## Ba4Ti3O10 (I4/mmm), (001) surface, ending in BaO over TiO2
r2SCAN results
outward displacement of the outermost Ba atoms relative to the slab centre: -0.01 angstrom
outward displacement of the outermost O atoms relative to the slab centre: -0.02 angstrom

## CaFe2Sb2(PO4)6 (R-3), (0001) surface, ending in Fe over 3 O
r2SCAN+U results
outward displacement of the outermost Fe atoms relative to the slab centre: -1.33 angstrom

## Sr2RhRuO6 (R-3), (10-11) surface, ending in half a plane of Rh over O
r2SCAN results
outward displacement of the outermost Rh atoms relative to the slab centre: -0.74 angstrom

## CaF₈Sb₂ (C2/m), (110) surface, terminated by F over F and Sb
r2SCAN+rVV10 results
outward displacement of the outermost F atoms relative to the slab centre: -0.21 angstrom